Within r2SCAN + spin-orbit coupling, Rb2H4TeO6 (space group C2/c) is found to have a spin splitting of the valence band of 0.00 meV, a linear spin-splitting coefficient for holes of 0.00 eV Å, a spin splitting of the conduction band of 0.00 meV and a CB spin-splitting coefficient α of 0.00 eV Å. Within r2SCAN + spin-orbit coupling, La₃AgGeSe₇ (space group P6₃) is found to have a spin splitting of the valence band of 140 meV and a spin splitting of the conduction band of 4 meV. Within r2SCAN + spin-orbit coupling, CsLuCr2O8 (space group P-3m1) is found to have a spin splitting of the valence band of 0.00 meV, a linear spin-splitting coefficient for holes of 0.00 eV Å, a spin splitting of the conduction band of 0.00 meV and a CB spin-splitting coefficient α of 0.00 eV Å. Within r2SCAN + spin-orbit coupling, NaAcTe2O8 (space group I-4) is found to have a spin splitting of the valence band of 91 meV and a spin splitting of the conduction band of 0.00 meV.